With DFT-r2SCAN, we obtain for LaIr2GaP (P4/nmm) a lightness in the CIE L*a*b* color space of 73, a CIELAB red-green coordinate a* of 3, a CIELAB b* of 2 and a chroma in the CIE L*a*b* colour space of 4.
Calculations on VFe8 (I4/mmm) with DFT-r2SCAN yield a lightness in the CIE L*a*b* color space of 78, a CIELAB red-green coordinate a* of 1, a CIELAB b* of 1 and a chroma in the CIE L*a*b* colour space of 1.
With DFT-r2SCAN, we obtain for TiCu2Au3 (P4/mmm) a lightness in the CIE L*a*b* color space of 80, a CIELAB red-green coordinate a* of 2, a CIELAB b* of 1 and a chroma in the CIE L*a*b* colour space of 2.
With DFT-r2SCAN, we obtain for Ba2MgCu3Sn4 (P-4m2) a lightness in the CIE L*a*b* color space of 70, a CIELAB red-green coordinate a* of 4, a CIELAB b* of -3 and a chroma in the CIE L*a*b* colour space of 5.
Calculations on Pd7GaTe2 (I4/mmm) with DFT-r2SCAN yield a lightness in the CIE L*a*b* color space of 82, a CIELAB red-green coordinate a* of 3, a CIELAB b* of 7 and a chroma in the CIE L*a*b* colour space of 7.
Calculations on ScAgAu3 (Cm) with DFT-r2SCAN yield a lightness in the CIE L*a*b* color space of 80, a CIELAB red-green coordinate a* of 2, a CIELAB b* of 3 and a chroma in the CIE L*a*b* colour space of 4.
With DFT-r2SCAN, we obtain for antiperovskite Ni3CdN a lightness in the CIE L*a*b* color space of 67, a CIELAB red-green coordinate a* of 3, a CIELAB b* of -1 and a chroma in the CIE L*a*b* colour space of 4.
Calculations on Y2RuPt3Ge4 (P-4m2) with DFT-r2SCAN yield a lightness in the CIE L*a*b* color space of 77, a CIELAB red-green coordinate a* of 2, a CIELAB b* of 8 and a chroma in the CIE L*a*b* colour space of 8.